Formula & Space group & Case & Method & Remark & Result & observed \\
\hline
amorphous Hf82Sc12Si6 oxynitride with 30% N & - & - & r2SCAN+rVV10 & a learned potential made the glass & density 8.823 g/cm³; Young's modulus 141.821 GPa; mean coordination of the cations 5.884; mean bond length 2.106 Å; formation energy -3.040 eV/atom & - \\
monoclinic K$_{2}$MoO$_{2}$F$_{4}$ & Cm & - & r2SCAN+rVV10 & - & density 3.59 g/cm³; energy above competing phases -64 meV/atom; cohesive energy 4.72 eV/atom & K2MoO2F4 (tetragonal): density 2.78 g/cm³ (from lattice constants, electron diffraction) \\
tetragonal La$_{3}$YCr$_{4}$O$_{16}$ & P$\bar{4}$ & - & r2SCAN+U & - & density 5.18 g/cm³; energy above competing phases 23 meV/atom & - \\
trigonal Sc$_{2}$WO$_{6}$ & P321 & - & r2SCAN meta-GGA & - & density 5.84 g/cm³; energy above competing phases -13 meV/atom; cohesive energy 6.87 eV/atom & - \\
Ga4Bi3Sb & P-43m & - & r2SCAN meta-GGA & - & density 6.834 g/cm³; mean distance to the nearest neighbour 2.706 Å; lattice constant a 6.297 Å; mean distance from Sb to its 4 nearest neighbours 2.685 Å; mean distance from Bi to its 4 nearest neighbours 2.741 Å & - \\
1T-CrSe$_{2}$ & - & - & vdW-DF-cx & - & density 5.99 g/cm³; energy above competing phases 44 meV/atom; states at Fermi level 0.26 per eV per atom & - \\
AgGa5 & P4/mmm & - & r2SCAN meta-GGA & - & density 7.23 g/cm³ & - \\
Cu$_{31}$P$_{18}$Ta$_{19}$Zr$_{32}$ amorphous alloy & - & - & r2SCAN meta-GGA & a learned potential made the glass & density 8.76 g/cm³ & - \\
tetragonal MgRuO$_{4}$ & I4$_{1}$/amd & - & HSE06 hybrid DFT & - & density 4.287 g/cm³; mean distance to the nearest neighbour 1.810 Å; lattice constant a 6.755 Å; lattice constant c 6.429 Å; mean distance from the Mg site to its 8 nearest neighbours 2.288 Å & - \\
tetragonal CuAl$_{2}$AsSe$_{2}$ & I$\bar{4}$m2 & - & r2SCAN+rVV10 & - & density 4.45 g/cm³; energy above competing phases 13 meV/atom; cohesive energy 4.03 eV/atom & - \\
triclinic HgVO$_{3}$ & P$\bar{1}$ & - & r2SCAN+rVV10 & - & density 7.09 g/cm³; energy above competing phases -22 meV/atom; cohesive energy 4.76 eV/atom & - \\
orthorhombic Ca$_{2}$AuO$_{3}$ & Pmmm & spin-unpolarized & r2SCAN meta-GGA & - & density 6.17 g/cm³; cohesive energy 4.87 eV/atom & - \\